Computed values

Compound, Space group, Method, Volume of the unit cell [Å³], Number of atoms in the cell, Volume per atom [Å³]
AsHgSb, I2_12_12_1, rev-vdW-DF2, 345.4, 12, 28.78